First-principles data

Compound	Symmetry	Case	Functional	Remark	Result	observed
LaRhPF	P4/nmm	(100) surface, 3.9 Å film	PBEsol+DMFT	-	γ 3.712 mJ/(mol K²)	-
LuNi2 Laves phase	Fd-3m	-	r²SCAN	-	E_above_hull 0.0 meV/atom; cohesion energy 5.01 eV/atom; DOS at E$_F$ 0.57 per eV per atom; Sommerfeld parameter γ from the bare DOS at E$_F$ 3.99 mJ/(mol K²); density ρ 11.31 g/cm³	-
glassy Ta$_{20.6}$La$_{11.1}$O$_{68.3}$	-	-	r2SCAN+rVV10	a learned potential made the glass	S$_{vib}$(300 K) 2.68 k_B per atom; zero-point vibrational energy 65.9 meV/atom	-
Y3Fe2Si3	Cmcm	-	r²SCAN	-	E_above_hull 39 meV/atom; cohesion energy 5.10 eV/atom; DOS at E$_F$ 0.38 per eV per atom; Sommerfeld parameter γ from the bare DOS at E$_F$ 7.20 mJ/(mol K²); density ρ 5.09 g/cm³	-
MoRh8	I4/mmm	-3% biaxial strain in the (001) plane	PBEsol+DMFT	-	γ 29.115 mJ/(mol K²)	-
TiCrPd6	P4/mmm	-	r²SCAN	-	E_above_hull 2 meV/atom; cohesion energy 4.50 eV/atom; DOS at E$_F$ 0.91 per eV per atom; Sommerfeld parameter γ from the bare DOS at E$_F$ 17.20 mJ/(mol K²); density ρ 10.34 g/cm³	-
monoclinic ordered Ni$_3$Ga$_{1.5}$Al$_{0.5}$	P2$_1$/m	-	r²SCAN	-	E_above_hull 49 meV/atom; cohesion energy 4.38 eV/atom; DOS at E$_F$ 0.58 per eV per atom; Sommerfeld parameter γ from the bare DOS at E$_F$ 6.85 mJ/(mol K²); density ρ 8.45 g/cm³	-
orthorhombic ZnGa$_2$O$_4$ (zinc gallate)	Imma	-	r²SCAN	-	constant-volume heat capacity at 50 K 14.0 J/(mol K); constant-volume heat capacity at 100 K 48.3 J/(mol K); constant-volume heat capacity at 200 K 103.6 J/(mol K); constant-volume heat capacity at 298 K 133.0 J/(mol K); constant-volume heat capacity at 600 K 161.7 J/(mol K); constant-volume heat capacity at 1000 K 170.1 J/(mol K)	-
orthorhombic ZrRuP$_2$	Pnma	-	PET-MAD, harmonic, on a structure that the potential relaxed and DFT didn't	-	ω$_{upper}$/ω$_{lower}$ of the lowest phonon gap (MLIP, 1 if none) 1.03; ZPE (MLIP) 48.4 meV/atom; vibrational entropy at 298 K from a machine-learning potential 93.2 J/(mol K)	-
cubic Sr$_3$BiO	Pm$\bar{3}$m	-	PET-OMAD-S (machine-learned potential)	-	min. optical phonon freq. at Γ (imag. as negative) 77.36 1/cm; linear CTE α$_{avg}$ (300 K) 28.08 ppm/K; Grüneisen coefficient at a temperature of 300 K 2.164; isobaric heat capacity at 300 K 126.65 J/(mol K); entropy at 298.15 K 211.05 J/(mol K)	-
tetragonal Nb$_7$Mo	P4/mmm	-	r²SCAN	-	E_above_hull 7 meV/atom; cohesion energy 6.36 eV/atom; DOS at E$_F$ 1.20 per eV per atom; Sommerfeld parameter γ from the bare DOS at E$_F$ 22.64 mJ/(mol K²); density ρ 8.78 g/cm³	-
hexagonal HfNiAs	P6$_3$/mmc	-	PBEsol+DMFT	-	γ 5.226 mJ/(mol K²)	-
hexagonal MgNi$_2$Cu$_3$	P6/mmm	-	r²SCAN	-	E_above_hull 96 meV/atom; cohesion energy 3.77 eV/atom; DOS at E$_F$ 0.44 per eV per atom; Sommerfeld parameter γ from the bare DOS at E$_F$ 6.18 mJ/(mol K²); density ρ 7.08 g/cm³	-
Ni5GeS2	I4/mmm	sheet, 1 layer	PBEsol+DMFT	-	γ 17.680 mJ/(mol K²)	-
L12 trititanium aluminide (Ti3Al)	-	-	r²SCAN	-	min. optical phonon freq. at Γ (imag. as negative) 222.1 1/cm; linear CTE α$_{avg}$ (300 K) 8.820 ppm/K; Grüneisen coefficient at a temperature of 300 K 1.331; isobaric heat capacity at 300 K 94.40 J/(mol K); entropy at 298.15 K 106.56 J/(mol K)	Ti3Al (P63/mmc): linear thermal expansion coefficient 12 10⁻⁶/K (296 to 1273 K)
hexagonal RuRh	P$\bar{6}$m2	-	PBEsol+DMFT	-	γ 6.440 mJ/(mol K²)	-
V$_3$Ru$_2$Fe$_2$	-	slab model of the (0001) surface, about 12 Å thick (on the ordered crystal's own axes), with Cu for the outermost Fe	PBEsol+DMFT	-	γ 37.254 mJ/(mol K²)	-
orthorhombic TiOCl (titanium(III) oxychloride)	Pmmn	-	r2SCAN+U+rVV10	-	vibrational entropy at 50 K 5.1 J/(mol K); vibrational entropy at 100 K 18.0 J/(mol K); vibrational entropy at 200 K 45.6 J/(mol K); vibrational entropy at 298 K 68.4 J/(mol K); vibrational entropy at 600 K 115.2 J/(mol K); vibrational entropy at 1000 K 152.4 J/(mol K)	standard entropy 73.2 J/(mol K) (FeOCl type, 298 K)
Nb2NiAu	P4/mmm	-	r²SCAN	-	E_above_hull 89 meV/atom; cohesion energy 5.36 eV/atom; DOS at E$_F$ 0.66 per eV per atom; Sommerfeld parameter γ from the bare DOS at E$_F$ 6.24 mJ/(mol K²); density ρ 11.67 g/cm³; E$_{form}$ (SOC) -0.159 eV/atom	-
chalcopyrite silver aluminium selenide (AgAlSe2)	-	-	first-order quasi-harmonic phonons in HSE06 (with r2SCAN's k-mesh correction)	-	HSE06 direction-averaged linear CTE at 300 K 7.6 ppm/K; HSE06 mean CLTE, 300 K to 1000 K 8.3 ppm/K; mode-averaged Gruneisen parameter ⟨γ⟩ from HSE06 at T = 300 K 0.82; HSE06-calculated thermal pressure slope α$_V$·K$_T$ at 300 K 1.27 MPa/K; HSE06 bulk modulus (Reuss average) at 300 K 54.0 GPa; constant-pressure heat capacity C$_p$ at 300 K (HSE06) 93.2 J/(mol K)	-
orthorhombic Pd$_3$CuGa$_2$	Ibam	-	r²SCAN	-	E_above_hull 49 meV/atom; cohesion energy 4.15 eV/atom; DOS at E$_F$ 0.27 per eV per atom; Sommerfeld parameter γ from the bare DOS at E$_F$ 3.78 mJ/(mol K²); density ρ 9.91 g/cm³	-
tetragonal Zr$_5$GaSn$_2$	I4/mcm	-	r²SCAN	-	E_above_hull 0.0 meV/atom; cohesion energy 5.37 eV/atom; DOS at E$_F$ 0.80 per eV per atom; Sommerfeld parameter γ from the bare DOS at E$_F$ 15.20 mJ/(mol K²); density ρ 7.33 g/cm³; E$_{form}$ (SOC) -0.640 eV/atom	-
trigonal LaCoIrO$_6$	P312	-	r2SCAN+U	-	vibrational entropy at 50 K 16.2 J/(mol K); vibrational entropy at 100 K 48.6 J/(mol K); vibrational entropy at 200 K 115.2 J/(mol K); vibrational entropy at 298 K 175.5 J/(mol K); vibrational entropy at 600 K 308.7 J/(mol K); vibrational entropy at 1000 K 417.6 J/(mol K)	-
Y2Mg3Zn2	C2/m	-	r²SCAN	-	E_above_hull 57 meV/atom; cohesion energy 2.55 eV/atom; DOS at E$_F$ 0.74 per eV per atom; Sommerfeld parameter γ from the bare DOS at E$_F$ 12.18 mJ/(mol K²); density ρ 3.92 g/cm³	-
Rb2NaBiF6	P2_1/c, no. 14	element: F	r2SCAN, harmonic, at constant volume	-	harmonic phonon specific heat C$_{ph}$ at 298 K using the r2SCAN functional 232 J/(mol K)	-
triclinic GeWO$_5$	P$\bar{1}$	-	PET-MAD, harmonic, on a structure that the potential relaxed and DFT didn't	-	ω$_{upper}$/ω$_{lower}$ of the lowest phonon gap (MLIP, 1 if none) 1; ZPE (MLIP) 76.7 meV/atom; vibrational entropy at 298 K from a machine-learning potential 119.7 J/(mol K)	-
tetragonal SrMg$_4$Ir$_2$	P4$_2$/mnm	-	r²SCAN	-	E_above_hull 58 meV/atom; cohesion energy 3.56 eV/atom; DOS at E$_F$ 0.37 per eV per atom; Sommerfeld parameter γ from the bare DOS at E$_F$ 6.09 mJ/(mol K²); density ρ 6.53 g/cm³; E$_{form}$ (SOC) -0.260 eV/atom	-
Mo$_6$AgSe$_8$ Chevrel phase	-	-	PBEsol+DMFT	-	γ 33.10 mJ/(mol K²)	-
rhombohedral NiTi$_4$(PO$_4$)$_6$	R$\bar{3}$	-	r2SCAN+U	-	vibrational entropy at 50 K 28 J/(mol K); vibrational entropy at 100 K 119 J/(mol K); vibrational entropy at 200 K 336 J/(mol K); vibrational entropy at 298 K 532 J/(mol K); vibrational entropy at 600 K 994 J/(mol K); vibrational entropy at 1000 K 1396 J/(mol K)	-
tetragonal Mg$_3$BN$_3$ (magnesium boron nitride)	P4/mmm	-	DFT-LDA	-	entropy at 298.15 K 104.58 J/(mol K)	-
glassy Al$_{35.6}$La$_{4.4}$O$_{60}$	-	-	r2SCAN+rVV10	a learned potential made the glass	S$_{vib}$(300 K) 1.73 k_B per atom; zero-point vibrational energy 86.9 meV/atom	-
tetragonal Y$_7$In$_3$N$_2$	I4/mmm	-	r2SCAN, harmonic, at constant volume	-	harmonic phonon specific heat C$_{ph}$ at 298 K using the r2SCAN functional 278 J/(mol K)	-